Calculated properties

crystal & symmetry & theory & permittivity at 633 nm (ε1) & permittivity at 633 nm (ε2) \\
\hline
YCoGe3 & I4mm & DFT-r2SCAN & 1.5 & 28 \\
monoclinic Pd₄SnSb & C2/m & DFT-r2SCAN & -4.7 & 16 \\
InTa3Se6 & P63/mcm & r2SCAN+rVV10 & 11 & 3.4 \\
orthorhombic Ni₅Ir₂Ga & Fmmm & DFT-r2SCAN & -11 & 27 \\
tetragonal Sr₂Pd₄BiSb₃ & P4̄m2 & DFT-r2SCAN & -7.3 & 7.2 \\
tetragonal Hf₂RhGa₂ & P4/mbm & DFT-r2SCAN & 7.6 & 17 \\
rhombohedral HfAu₄Al₃ & R3̄m & DFT-r2SCAN & -4.3 & 28 \\
monoclinic ZrTeS & Pm & r2SCAN+rVV10 & 7.9 & 9.6 \\
monoclinic IrIn₃Sn & C2/m & DFT-r2SCAN & -5.6 & 17 \\
cubic TaFe₂Zn & Fm3̄m & DFT-r2SCAN & 2.1 & 17 \\
monoclinic Sc₂CuZn₂ & C2/m & DFT-r2SCAN & -7.3 & 12 \\
monoclinic Zr₂PdSb & P2₁/m & DFT-r2SCAN & 4.6 & 15 \\